Q: What does r²SCAN give for La₈Zn₂Si (lanthanum zinc silicide) (space group C2/m)?
A: The energy above hull (E_hull) is 50 meV atom⁻¹, the energy of cohesion is 3.80 eV atom⁻¹, the electronic density of states at the Fermi level N(EF) is 0.97 per eV per atom, the γ_bare is 25.1 mJ/(mol K²) and the density is 6.25 g/cc.

Task: estimate the r²SCAN result for Ca₃Au₇Ge₄ (calcium gold germanide) (space group C2/m).
Answer: energy above hull (E_hull) 28 meV atom⁻¹, energy of cohesion 3.78 eV atom⁻¹, electronic density of states at the Fermi level N(EF) 0.32 per eV per atom, γ_bare 10.6 mJ/(mol K²), density 10.56 g/cc and ΔHf (incl. SOC) -0.523 eV atom⁻¹

Q: What does r2SCAN+rVV10 give for Ag₂Br₆Cl (space group C2/c)?
A: The energy above hull (E_hull) is 53 meV atom⁻¹, the energy of cohesion is 2.04 eV atom⁻¹, the electronic density of states at the Fermi level N(EF) is 0.48 per eV per atom, the γ_bare is 10.17 mJ/(mol K²) and the density is 4.64 g/cc.

Q: What does r2SCAN+rVV10 give for TlSe-type In₀.₅Ga₀.₅Te?
A: The energy above hull (E_hull) is 79 meV atom⁻¹, the energy of cohesion is 3.02 eV atom⁻¹, the electronic density of states at the Fermi level N(EF) is 0.05 per eV per atom, the γ_bare is 0.22 mJ/(mol K²), the density is 6.12 g/cc and the ΔHf (incl. SOC) is -0.339 eV atom⁻¹.

Q: What does r²SCAN give for Sc₃InSe (scandium indium selenide) (space group P2₁/m)?
A: The energy above hull (E_hull) is 107 meV atom⁻¹, the energy of cohesion is 4.31 eV atom⁻¹, the electronic density of states at the Fermi level N(EF) is 0.59 per eV per atom, the γ_bare is 6.95 mJ/(mol K²) and the density is 4.92 g/cc.

Q: What does r²SCAN give for ZrNb4Mo (space group C2/m)?
A: The energy above hull (E_hull) is 58 meV atom⁻¹, the energy of cohesion is 6.17 eV atom⁻¹, the electronic density of states at the Fermi level N(EF) is 1.19 per eV per atom, the γ_bare is 16.80 mJ/(mol K²) and the density is 8.46 g/cc.

Q: What does r²SCAN give for Pt₆Cu₅Si (platinum copper silicide) (space group Immm)?
A: The energy above hull (E_hull) is 0.0 meV atom⁻¹, the energy of cohesion is 5.18 eV atom⁻¹, the electronic density of states at the Fermi level N(EF) is 0.35 per eV per atom, the γ_bare is 10.0 mJ/(mol K²), the density is 15.61 g/cc and the ΔHf (incl. SOC) is -0.307 eV atom⁻¹.

Q: What does r²SCAN give for Ti2MoGe (space group P4/mmm)?
A: The energy above hull (E_hull) is 70 meV atom⁻¹, the energy of cohesion is 5.20 eV atom⁻¹, the electronic density of states at the Fermi level N(EF) is 0.41 per eV per atom, the γ_bare is 3.88 mJ/(mol K²) and the density is 7.13 g/cc.

Task: estimate the r²SCAN result for the Y-Co-Al compound YCo₃Al₂ (space group P6/mmm).
Answer: energy above hull (E_hull) 89 meV atom⁻¹, energy of cohesion 4.56 eV atom⁻¹, electronic density of states at the Fermi level N(EF) 0.67 per eV per atom, γ_bare 9.54 mJ/(mol K²) and density 6.00 g/cc

Q: What does r²SCAN give for the Mg-In-Ga compound Mg₂In₄Ga (space group P1)?
A: The energy above hull (E_hull) is 72 meV atom⁻¹, the energy of cohesion is 2.30 eV atom⁻¹, the electronic density of states at the Fermi level N(EF) is 0.37 per eV per atom, the γ_bare is 6.16 mJ/(mol K²) and the density is 5.93 g/cc.

Q: What does r2SCAN+rVV10 give for AgSnTeSe₄ (space group Imma)?
A: The energy above hull (E_hull) is 89 meV atom⁻¹, the energy of cohesion is 2.99 eV atom⁻¹, the electronic density of states at the Fermi level N(EF) is 0.37 per eV per atom, the γ_bare is 6.16 mJ/(mol K²), the density is 5.92 g/cc and the ΔHf (incl. SOC) is -0.133 eV atom⁻¹.

Task: estimate the r²SCAN result for Ca₂Cu₃ZnGe₄ (calcium copper zinc germanide) (space group P-4m2).
Answer: energy above hull (E_hull) 31 meV atom⁻¹, energy of cohesion 3.67 eV atom⁻¹, electronic density of states at the Fermi level N(EF) 0.32 per eV per atom, γ_bare 7.6 mJ/(mol K²) and density 5.92 g/cc